DFT results

NaRhZrO4 (Imma), Rh on Na's site
functional: r2SCAN with HSE06 band edges
remark: further charges may be stable
emission bandwidth at room temperature for hole capture by a center of charge 0: 0.50 eV

LaTa3O9 (Pnma), Ta on La's site
functional: r2SCAN with HSE06 band edges
remark: further charges may be stable
emission bandwidth at room temperature for hole capture by a center of charge +1: 0.65 eV